First-principles data

With DFT (r2SCAN), we obtain for the (110) surface of cubic inverse perovskite Ca3GeO (half a layer of Ca termination above CaGeO, from the bulk band edges) (remark: The ionisation energy lies outside the usual range, so it may be wrong) a conduction band minimum below the vacuum level of 1.37 eV.

Calculations on the (001) surface of arsenic(III) selenide (As2Se3) (space group C2/m, #12) (As termination above Se, from the bulk band edges) with r²SCAN+rVV10 yield a conduction band minimum below the vacuum level of 4.15 eV.

Calculations on the (110) surface of Mg2SiO4 (space group Fd-3m) (ending in half a plane of MgO2 over MgSiO2, from the bulk band edges) with DFT (r2SCAN) yield a conduction band minimum below the vacuum level of 0.36 eV.

With hybrid DFT (HSE06), we obtain for the (11-20) surface of Na3LuCl6 (space group R-3) (14.0 Å film) a conduction band minimum below the vacuum level of 2.06 eV.

With hybrid DFT (HSE06), we obtain for the (110) surface of In2SeS2 (space group I4_1md, #109) (In termination above half a layer of S and Se, from the bulk band edges) a conduction band minimum below the vacuum level of 3.70 eV.

Calculations on the (01-1) surface of C20H32CdN4O6S2 (space group P-1) (ending in H (out of C2O2NH2) over H, 2 H (out of NH2), C2H (out of C3H3), CH2 (out of C3H3), N (out of NH2), 3 H, H, H, C2O2NH (out of C2O2NH2) and C2OH2, from the bulk band edges) with hybrid DFT (HSE06) yield a conduction band minimum below the vacuum level of 1.86 eV.

With DFT (r2SCAN), we obtain for the (100) surface of scandium aluminate perovskite (2 O termination above Sc, from the bulk band edges) a conduction band minimum below the vacuum level of 1.86 eV.

With DFT (r2SCAN), we obtain for the (010) surface of Ga3Al2P3S3 (space group Pmm2) (ending in S over Al, from the bulk band edges) a conduction band minimum below the vacuum level of 4.49 eV.

With r²SCAN+rVV10, we obtain for the (01-1) surface of Sn2H3CPO3Cl2 (space group P-1, #2) (H (out of SnH) termination above HC (out of HCOCl), Sn, H, O, half a layer of P2O2, OCl (out of HCOCl), Cl, Sn (out of SnH) and SnH, from the bulk band edges) a conduction band minimum below the vacuum level of 1.85 eV.

Calculations on the (001) surface of Sn5SSe4 (space group I4/mmm, #139) (t_film = 14.8 Å) with DFT (LDA) yield a conduction band minimum below the vacuum level of 4.09 eV.

Calculations on the (10-13) surface of magnetoplumbite-type strontium hexaluminate (half a layer of O termination above SrAl, O, Al, 2 O, 2 Al (out of 3 Al) and Al2O2, from the bulk band edges) with DFT (r2SCAN) yield a conduction band minimum below the vacuum level of 0.53 eV.

With HSE06+D3, we obtain for a free-standing 2D crystal of PdSnSe4 (space group C2/m, #12) (2-layer stack) a conduction band minimum below the vacuum level of 4.92 eV.

Calculations on the (210) surface of Cu3N (space group Pm-3m) (ending in Cu over Cu2N, from the bulk band edges) with DFT (r2SCAN) yield a conduction band minimum below the vacuum level of 4.60 eV.

Calculations on the (010) surface of Ca2P2S6 (space group P21/c) (ending in half a plane of S over half a plane of S and CaP, from the bulk band edges) with hybrid DFT (HSE06) yield a conduction band minimum below the vacuum level of 2.80 eV.

Calculations on the (100) surface of indium molybdate (In2Mo3O12) (space group Pbcn, #60) (O termination above O and MoO, from the bulk band edges) with hybrid DFT (HSE06) yield a conduction band minimum below the vacuum level of 4.02 eV.

Calculations on the (010) surface of Ba2MnB2O6 (space group C2/m, #12) (t_film = 8.0 Å) with HISS (remark: not the ground state) yield a conduction band minimum below the vacuum level of 1.67 eV.